First-principles data

| compound | space group | functional | remark | result |
|---|---|---|---|---|
| MgYTe2 | P-3m1 | r2SCAN | - | net transport spin polarization along the majority-spin direction 0.00 %; minimum plasma frequency over all directions 1.10 eV; highest Drude plasma frequency along any direction 3.94 eV; ρ × λ 27.3 10⁻¹⁶ Ω m²; ρλ along the best axis 19.0 10⁻¹⁶ Ω m²; resistivity scaling figure of merit ρ_0 × λ (worst axis) 219.4 10⁻¹⁶ Ω m² |
| In3Gd | Pm-3m | r2SCAN+rVV10 | in its own antiferromagnetic order | magnetic moment per atom 0.00 Bohr magnetons per atom |